DFT results

PET-MAD, on structures that it relaxed and DFT didn't predicts that Ti3V3Ge5 (010) in #12 (remark: on (010), O next to V, H to Ge and Ti) has a MLIP energy of adjacent coadsorbed H2O fragments (MLIP-relaxed structures) of -1.23 eV.